Calculated properties

compound	space group	functional	remark	result
orthorhombic Sr₂InBi₅	Cmmm, no. 65	HISS	doubtful: it relaxed to a cell whose proportions differ from the given one's by over 8%	volume of the unit cell (16 atoms) 498.3 Å³
orthorhombic TlTaS₃	Pnma, no. 62	r2SCAN meta-GGA	-	cell volume V 476.4 Å³; number of atoms in the cell 20; volume per atom 23.82 Å³
rhombohedral Hf₂FeN	R3̄m, no. 166	MACE-MPA-0 (machine-learned potential)	-	unit cell volume (hexagonal axes, Z = 3) 169.7 Å³
cubic ZnMn₂Se₄	Fd3̄m, no. 227	r2SCAN meta-GGA	-	conventional cell volume 1210 Å³; number of formula units Z 8
tetragonal SiGeO₄	I4₁md, no. 109	r2SCAN meta-GGA	-	cell volume 205.5 Å³; number of formula units Z 4
NiGe	P213	MACE-MPA-0 (machine-learned potential)	-	unit cell volume 103.8 Å³; number of atoms in the cell 8; volume per atom 12.98 Å³
orthorhombic Zn₄Se₂TeS	Pmm2, no. 25	SevenNet-0 (machine-learned potential)	-	cell volume V 192.9 Å³; number of formula units Z 1
ZrTe	P-6m2	GGA-PBE	-	unit cell volume (2 atoms) 48.15 Å³
trigonal Y₂SbTe₂S	P3̄m1, no. 164	GGA-PBE	-	unit cell volume (Z = 1) 166.7 Å³
orthorhombic TiO₂	Pmmn, no. 59	MACE-MPA-0+D3(BJ) (machine-learned potential)	-	volume of the unit cell (Z = 2) 69.96 Å³; volume per atom 11.66 Å³
Ag2Cu4Pt	Imm2	PET-OMAD-S (machine-learned potential)	-	volume of the conventional unit cell (14 atoms) 188.4 Å³
NaCl-type CsCl	-	MACE-MPA-0 (machine-learned potential)	-	unit cell volume 349.7 Å³; number of atoms in the cell 8
rhombohedral Tm₃ScS₆	R3̄, no. 148	r2SCAN meta-GGA	-	conventional cell volume (hexagonal axes, 30 atoms) 724.5 Å³
MoIr7	P-6m2	GGA-PBEsol	-	cell volume 113.3 Å³; number of atoms in the cell 8
TlInCl6	P312	r²SCAN+rVV10	-	unit cell volume 217.0 Å³; number of atoms in the cell 8; volume per atom 27.13 Å³
monoclinic Rb₂ZnCdOSe₂	Cm, no. 8	SevenNet-l3i5 (machine-learned potential)	-	unit cell volume (Z = 2) 378.1 Å³